DFT results

PBEsol run on Pt (space group Fm-3m) finished: electron-phonon resistivity at 300 K = 8.3 μΩ·cm [measured: resistivity = 10.7 μΩ cm (printed as conductivity)]
PBEsol run on TiS (space group P4/nmm) finished: electron-phonon resistivity at 300 K = 41.7 μΩ·cm
r2SCAN run on rock salt titanium nitride (space group Fm-3m, cubic), at 4.5 GPa finished: electron-phonon resistivity at 300 K = 15.6 μΩ·cm [measured: TiN (Fm-3m) at ambient pressure: resistivity = 21.7 μΩ cm (bulk)]
PBEsol run on Y2MgSbPo2 (space group P-3m1) finished: electron-phonon resistivity at 300 K = 33.8 μΩ·cm